Calculated properties

[r2SCAN meta-GGA] SrCa2GeO (P4/mmm): shear modulus G = 49.1 GPa, Young's modulus (Y) = 115 GPa, lateral contraction ratio ν = 0.18, D_calc = 3.79 g/cc, bulk modulus of elasticity = 59.4 GPa, Ranganathan–Ostoja-Starzewski anisotropy index = 0.11
[r2SCAN meta-GGA] AlInN₂V₄ (P6̄m2): shear modulus G = 113 GPa, Young's modulus (Y) = 275 GPa, lateral contraction ratio ν = 0.21, D_calc = 6.22 g/cc, bulk modulus of elasticity = 161 GPa, Ranganathan–Ostoja-Starzewski anisotropy index = 0.05
[r2SCAN meta-GGA] Hf₂In (I4/mmm): shear modulus G = 42.3 GPa, Young's modulus (Y) = 113 GPa, lateral contraction ratio ν = 0.34, D_calc = 11.9 g/cc, bulk modulus of elasticity = 114 GPa, Ranganathan–Ostoja-Starzewski anisotropy index = 9.9
[r²SCAN+rVV10] La₆SSb₅ (C2/m): shear modulus G = 35.0 GPa, Young's modulus (Y) = 88.0 GPa, lateral contraction ratio ν = 0.26, D_calc = 6.14 g/cc, bulk modulus of elasticity = 60.5 GPa, Ranganathan–Ostoja-Starzewski anisotropy index = 1.4
[r²SCAN+rVV10] pyrite-type cobalt phosphosulfide: shear modulus G = 142 GPa, Young's modulus (Y) = 331 GPa
[r2SCAN meta-GGA] Pt3Ag5 (R-3m): shear modulus G = 47.0 GPa, Young's modulus (Y) = 128 GPa, lateral contraction ratio ν = 0.37, D_calc = 14.3 g/cc, bulk modulus of elasticity = 159 GPa, Ranganathan–Ostoja-Starzewski anisotropy index = 1.2
[r2SCAN meta-GGA] AgAl₂LaZn (I4̄m2): shear modulus G = 41.7 GPa, Young's modulus (Y) = 106 GPa, lateral contraction ratio ν = 0.27, D_calc = 5.83 g/cc, bulk modulus of elasticity = 78.6 GPa, Ranganathan–Ostoja-Starzewski anisotropy index = 0.20
[r2SCAN meta-GGA] CuGa₂LaMg (I4̄m2): shear modulus G = 43.8 GPa, Young's modulus (Y) = 109 GPa, lateral contraction ratio ν = 0.25, D_calc = 5.95 g/cc, bulk modulus of elasticity = 71.7 GPa, Ranganathan–Ostoja-Starzewski anisotropy index = 0.24
[r2SCAN meta-GGA] OsSTh₂ (Cmcm): shear modulus G = 37 GPa, Young's modulus (Y) = 101 GPa
[r2SCAN meta-GGA] potassium permanganate (Pnma): shear modulus G = 7.0 GPa, Young's modulus (Y) = 18.8 GPa, lateral contraction ratio ν = 0.35, D_calc = 2.79 g/cc, bulk modulus of elasticity = 20.6 GPa, Ranganathan–Ostoja-Starzewski anisotropy index = 4.0; vs experimental value: density 2703 kg/m³ (orthorhombic, 298 K)
[r2SCAN meta-GGA] BGe₃Mn₅ (P6₃/mcm): shear modulus G = 86.0 GPa, Young's modulus (Y) = 213 GPa, lateral contraction ratio ν = 0.24, D_calc = 7.49 g/cc, bulk modulus of elasticity = 136 GPa, Ranganathan–Ostoja-Starzewski anisotropy index = 0.09
[r²SCAN+rVV10] AuGeTe2 (Pmm2): shear modulus G = 31.1 GPa, Young's modulus (Y) = 80.9 GPa, lateral contraction ratio ν = 0.30, D_calc = 8.89 g/cc, bulk modulus of elasticity = 67.1 GPa, Ranganathan–Ostoja-Starzewski anisotropy index = 2.2